In2Zn15Ca2 (R-3m) by r2SCAN meta-GGA -> width of hyperbolic range 0.00 eV, mean interband ε2 from 800 to 2500 nm 63
Mn6V5Ti (Cmmm) by r²SCAN+SOC -> magnetic anisotropy constant 0.033 MJ/m³, magnetic anisotropy energy 0.0030 meV per magnetic atom, spin magnetisation 0.15 T
FeCu2SiS4 (Pmn2_1), T = 300 K by r2SCAN meta-GGA -> lattice thermal conductivity within one 100 nm grain (a) 2.6 W/(m K), lattice thermal conductivity within one 100 nm grain (b) 2.4 W/(m K), lattice thermal conductivity within one 100 nm grain (c) 2.8 W/(m K)
CaNaGeBr5 (C2/c) by r²SCAN+rVV10 -> volume 32.0 Å³ per atom
CoLa3Ge (P2_1/m) by r2SCAN meta-GGA -> elastic constant (C11) 68.5 GPa, elastic constant (C12) 25.9 GPa, elastic constant (C13) 40.2 GPa, elastic constant (C22) 74.3 GPa, elastic constant (C23) 32.3 GPa, elastic constant (C33) 71.3 GPa
C19H12ClN5O2S (P-1) by r²SCAN+rVV10 -> volume 10.4 Å³ per atom
C27H18Br2 (C2) by r²SCAN+rVV10 -> electron mass (at 6° from the normal to the ab plane) 4.2 m_e, electron mass (at 6° from a) 9.6 m_e, electron mass (along b) 25 m_e
Ru2Sr2O7 (Fd-3m) by r2SCAN meta-GGA -> density 5.71 g/cm³, energy above competing phases 81 meV/atom, cohesive energy 5.17 eV/atom, states at Fermi level 0.23 per eV per atom